{"compound": "vanadium monoxide", "space_group": "P63/mmc, No. 194", "method": "hybrid DFT (HSE06)", "calculated direct gap Eg^dir [eV]": 3.40, "mass density [g/cm3]": 5.65, "measured": "VO (Fm-3m): density 5.758 g/cm³"}